| crystal | symmetry | functional | magnetic moment [μB/formula unit] |
|---|---|---|---|
| LaHfN2 | R-3m | PBEsol | 0.00 |
| Lu3TlB | Pm-3m | r²SCAN | 0.00 |